DFT results

formula  space group  method  result
NaHgCl3  Pm-3m  r2SCAN meta-GGA  cell volume V (Z = 1) 145.1 Å³
C6H6Ga2F2O4  #2  SevenNet-0+D3(BJ) (machine-learned potential)  unit-cell volume (20 atoms) 213.6 Å³